Simulation summary

r2SCAN run on Nb2V3Fe (P63/mmc) finished: energy above hull = 0.0 meV/atom, cohesive energy = 5.33 eV/atom, states at Fermi level = 0.74 per eV per atom, unenhanced Sommerfeld coefficient = 10.50 mJ/(mol K²), density = 7.46 g/cm³
r2SCAN run on TiVCo2 (P4/mmm) finished: energy above hull = 10 meV/atom, cohesive energy = 4.97 eV/atom, states at Fermi level = 0.54 per eV per atom, unenhanced Sommerfeld coefficient = 5.08 mJ/(mol K²), density = 7.09 g/cm³
r2SCAN run on Ba2PtAu6Bi (C2/m) finished: energy above hull = 107 meV/atom, cohesive energy = 3.75 eV/atom, states at Fermi level = 0.33 per eV per atom, unenhanced Sommerfeld coefficient = 7.8 mJ/(mol K²), density = 11.73 g/cm³, formation energy with spin-orbit coupling = -0.471 eV/atom
r2SCAN run on NiZnGa (P42/mmc) finished: energy above hull = 42 meV/atom, cohesive energy = 3.28 eV/atom, states at Fermi level = 0.37 per eV per atom, unenhanced Sommerfeld coefficient = 2.64 mJ/(mol K²), density = 7.28 g/cm³
r2SCAN run on Rh3PtGe4 (Pm) finished: energy above hull = 0.0 meV/atom, cohesive energy = 5.26 eV/atom, states at Fermi level = 0.27 per eV per atom, unenhanced Sommerfeld coefficient = 5.20 mJ/(mol K²), density = 10.69 g/cm³, formation energy with spin-orbit coupling = -0.563 eV/atom
r2SCAN run on CoNi3Si4 (P21/m) finished: energy above hull = 9 meV/atom, cohesive energy = 5.14 eV/atom, states at Fermi level = 0.26 per eV per atom, unenhanced Sommerfeld coefficient = 4.88 mJ/(mol K²), density = 6.11 g/cm³
r2SCAN run on YNiIr2Si2 (Imma) finished: energy above hull = 24 meV/atom, cohesive energy = 6.37 eV/atom, states at Fermi level = 0.31 per eV per atom, unenhanced Sommerfeld coefficient = 4.44 mJ/(mol K²), density = 10.76 g/cm³, formation energy with spin-orbit coupling = -0.959 eV/atom
r2SCAN run on LaIrSb (Pnma) finished: energy above hull = 42 meV/atom, cohesive energy = 5.52 eV/atom, states at Fermi level = 0.57 per eV per atom, unenhanced Sommerfeld coefficient = 4.02 mJ/(mol K²), density = 10.73 g/cm³, formation energy with spin-orbit coupling = -0.978 eV/atom
r²SCAN+U run on Cr3Nb6O11 (P-3m1) finished: energy above hull = 90 meV/atom, states at Fermi level = 0.22 per eV per atom, unenhanced Sommerfeld coefficient = 10.4 mJ/(mol K²), density = 6.13 g/cm³
r2SCAN run on Ti2Ir5AlB2 (P4/mbm) finished: energy above hull = 71 meV/atom, cohesive energy = 6.92 eV/atom, states at Fermi level = 0.41 per eV per atom, unenhanced Sommerfeld coefficient = 9.6 mJ/(mol K²), density = 14.35 g/cm³, formation energy with spin-orbit coupling = -0.798 eV/atom
r2SCAN run on Ta2NbMo3 (P4/mmm) finished: energy above hull = 2 meV/atom, cohesive energy = 6.72 eV/atom, states at Fermi level = 0.56 per eV per atom, unenhanced Sommerfeld coefficient = 7.92 mJ/(mol K²), density = 12.35 g/cm³, formation energy with spin-orbit coupling = -0.182 eV/atom
r2SCAN run on ordered Sr1.5Ca3.5Pd2 (C2/m) finished: energy above hull = 82 meV/atom, cohesive energy = 2.98 eV/atom, states at Fermi level = 0.61 per eV per atom, unenhanced Sommerfeld coefficient = 10.08 mJ/(mol K²), density = 3.65 g/cm³